Simulation summary

DFT-r2SCAN gives tetragonal TiGeSe [P4/nmm] a volume-normalized absorption cross section of a small nanosphere in water (400–700 nm) of 8.4 μm²/μm³ and a volume-normalized absorption cross section of a small nanosphere in water (700–1350 nm) of 3.0 μm²/μm³.

DFT-r2SCAN gives cubic Ag2Se [Fm-3m] a volume-normalized absorption cross section of a small nanosphere in water (400–700 nm) of 13 μm²/μm³ and a volume-normalized absorption cross section of a small nanosphere in water (700–1350 nm) of 5.5 μm²/μm³.

DFT-r2SCAN gives tetragonal SrLa2Mg3 [P4/mmm] a volume-normalized absorption cross section of a small nanosphere in water (400–700 nm) of 24 μm²/μm³ and a volume-normalized absorption cross section of a small nanosphere in water (700–1350 nm) of 6.1 μm²/μm³.

DFT-r2SCAN gives cubic RhIrCuSn [F-43m] a volume-normalized absorption cross section of a small nanosphere in water (400–700 nm) of 18 μm²/μm³ and a volume-normalized absorption cross section of a small nanosphere in water (700–1350 nm) of 5.8 μm²/μm³.

DFT-r2SCAN gives tetragonal Sc3MgZn4 [I4/mmm] a volume-normalized absorption cross section of a small nanosphere in water (400–700 nm) of 16 μm²/μm³ and a volume-normalized absorption cross section of a small nanosphere in water (700–1350 nm) of 8.0 μm²/μm³.

r²SCAN+rVV10 predicts that monoclinic Ba2Au2Sb [C2/m] has a volume-normalized absorption cross section of a small nanosphere in water (400–700 nm) of 17 μm²/μm³ and a volume-normalized absorption cross section of a small nanosphere in water (700–1350 nm) of 4.9 μm²/μm³.

DFT-r2SCAN gives hexagonal Mg6PtBi2 [P-62m] a volume-normalized absorption cross section of a small nanosphere in water (400–700 nm) of 14 μm²/μm³ and a volume-normalized absorption cross section of a small nanosphere in water (700–1350 nm) of 6.0 μm²/μm³.

DFT-r2SCAN gives orthorhombic PtAu2Zn6 [Fmmm] a volume-normalized absorption cross section of a small nanosphere in water (400–700 nm) of 18 μm²/μm³ and a volume-normalized absorption cross section of a small nanosphere in water (700–1350 nm) of 2.9 μm²/μm³.

DFT-r2SCAN gives tetragonal LaNiAgSi2 [P4/nmm] a volume-normalized absorption cross section of a small nanosphere in water (400–700 nm) of 18 μm²/μm³ and a volume-normalized absorption cross section of a small nanosphere in water (700–1350 nm) of 7.2 μm²/μm³.

DFT-r2SCAN predicts that tetragonal ScZrGe [I4/mmm] has a volume-normalized absorption cross section of a small nanosphere in water (400–700 nm) of 14 μm²/μm³ and a volume-normalized absorption cross section of a small nanosphere in water (700–1350 nm) of 5.4 μm²/μm³.

DFT-r2SCAN gives hexagonal LaIr3Si2 [P6/mmm] a volume-normalized absorption cross section of a small nanosphere in water (400–700 nm) of 20 μm²/μm³ and a volume-normalized absorption cross section of a small nanosphere in water (700–1350 nm) of 2.8 μm²/μm³.

DFT-r2SCAN gives YIrCuSi2 [I-4m2] a volume-normalized absorption cross section of a small nanosphere in water (400–700 nm) of 22 μm²/μm³ and a volume-normalized absorption cross section of a small nanosphere in water (700–1350 nm) of 5.8 μm²/μm³.

DFT-r2SCAN predicts that monoclinic Sc2PtSn [P2_1/m] has a volume-normalized absorption cross section of a small nanosphere in water (400–700 nm) of 18 μm²/μm³ and a volume-normalized absorption cross section of a small nanosphere in water (700–1350 nm) of 3.9 μm²/μm³.

DFT-r2SCAN predicts that monoclinic Ag7ZnAl4 [C2/m] has a volume-normalized absorption cross section of a small nanosphere in water (400–700 nm) of 15 μm²/μm³ and a volume-normalized absorption cross section of a small nanosphere in water (700–1350 nm) of 3.8 μm²/μm³.

DFT-r2SCAN gives cubic Ca12Ag6Ga [Im-3] a volume-normalized absorption cross section of a small nanosphere in water (400–700 nm) of 39 μm²/μm³ and a volume-normalized absorption cross section of a small nanosphere in water (700–1350 nm) of 6.7 μm²/μm³.

DFT-r2SCAN gives tetragonal Pd2AgAu [P4/mmm] a volume-normalized absorption cross section of a small nanosphere in water (400–700 nm) of 20 μm²/μm³ and a volume-normalized absorption cross section of a small nanosphere in water (700–1350 nm) of 5.4 μm²/μm³.